DFT results

formula; symmetry; functional; remark; result
RbNiPaTe4; P21/m; r2SCAN+rVV10; -; total magnetic moment 0.15 μB/formula unit
CaIr5; P6/mmm; r2SCAN meta-GGA; -; net magnetic moment 0.49 μB per formula unit
LaCuO₃; Pm-3m, No. 221; HSE06 hybrid DFT; -; net moment 0.00 μB per formula unit
Ca2CoF6; Cmce; PBE+U; another spin order may be lower; magnetic moment per formula unit 3.00 μB
BeBrF; P-62m, No. 189; r2SCAN+rVV10; -; magnetic moment 0.00 μB/formula unit
Ca₂CuZn₂P₃; P6₃/mmc, No. 194; HSEsol; -; total spin moment per formula unit 0.00 μB
GdGaO₃; Pm-3m, No. 221; mBEEF; another spin order may be lower; total spin moment per formula unit 7.0 μB
CaIn₃Ge₄; P2/c, No. 13; r2SCAN meta-GGA; -; net magnetic moment 0.00 μB per formula unit
Be₄Al₄C₅; P-3m1, No. 164; r2SCAN meta-GGA; -; net magnetic moment 0.00 μB per formula unit
Ca₂Cu₂Si; Immm, No. 71; r2SCAN meta-GGA; -; total magnetic moment 0.00 μB/formula unit
Y₂ScPt₃; Immm, No. 71; r2SCAN meta-GGA; -; total magnetic moment 0.00 μB/formula unit
WC-type VN; -; DFT-LDA; -; total magnetic moment 0.00 μB/formula unit
LuCuSe2; Pnma; r2SCAN+D4; -; net magnetic moment 0.00 μB/formula unit
VRh₂Pt; P4/mmm, No. 123; r2SCAN meta-GGA; -; net moment 0.00 μB per formula unit
ZnCoB₂O₅; C2/c, No. 15; r2SCAN+U; -; total spin moment per formula unit 0.00 μB
ZrSiSb; P4/nmm, No. 129; r2SCAN meta-GGA; -; total spin moment per formula unit 0.00 μB